First-principles data

Within DFT (r2SCAN), YScGa2N4 (P4mm) (in the YScIn2N4 lattice) is found to have a hole mass (harmonic mean over directions) of 0.329 m_e. PZT 50/50 (Pb2ZrTiO6) (P4/mmm) was studied in mBJ, where its hole mass (harmonic mean over directions) equals 0.579 m_e. AlB3N4 (Cm) was studied in GLLB-SC, where its hole mass (harmonic mean over directions) equals 1.283 m_e. rutile stannic oxide ((001) plane strained biaxially by -1.6%) was studied in revTPSS, where its hole mass (harmonic mean over directions) equals 1.345 m_e, its energy relative to the unstrained cell equals 6.189 meV/atom and its mean in-plane stress, positive in tension equals -4.855 GPa. Within PBEsol+D3(BJ), ordered Mg0.4Zn0.6O (Cm) (applied [010]–[001] shear of +3%) is found to have a hole mass (harmonic mean over directions) of 0.780 m_e. Measurements on GaP (F-43m) find a hole mass of 0.67 m_e (sphalerite). Within DFT (PBE), zinc-blende gallium(III) phosphide (F-43m) is found to have a hole mass (harmonic mean over directions) of 0.214 m_e. Ga2AlBAs4 (Pm) was studied in PBEsol+D3(BJ), where its hole mass (harmonic mean over directions) equals 0.160 m_e and its energy of mixing from GaAlAs2 and GaBAs2 in the Pmn21 structure equals 44.18 meV/atom. In3BP4 (P-43m) was studied in DFT (LDA) (remark: doubtful), where its hole mass (harmonic mean over directions) equals 0.468 m_e. In experiments on BN (cubic, F-43m), the shear modulus is 409 GPa (isotropic average). In experiments on BN (phase not stated), the Young's modulus is 85.91 GPa (ceramic, 296 K, hot-pressed, parallel orientation). w-BN (P63mc) was studied in DFT (PBEsol), where its hole mass (harmonic mean over directions) equals 0.692 m_e, its shear modulus (Hill average) equals 389.4 GPa, its Young's modulus (Hill average) equals 875.0 GPa, its elastic constant C11 equals 952.6 GPa, its elastic constant C12 equals 140.8 GPa and its elastic constant C13 equals 62.35 GPa. Within rSCAN, In2AlAs3 (I-4m2) is found to have a hole mass (harmonic mean over directions) of 0.122 m_e. sodium indate (NaInO2) (R-3m) (uniaxial strain ∥ [0001]: -2.25%, transverse dimensions constant) was studied in PBE+D4 (remark: doubtful), where its hole mass (harmonic mean over directions) equals 1.516 m_e. Within RPBE, ScGaO3 (P6_3/mmc) is found to have a hole mass (harmonic mean over directions) of 1.110 m_e.